Calculated properties

r2SCAN+rVV10 gives GeSe in Cmcm a conventional cell volume (8 atoms) of 181.7 Å³.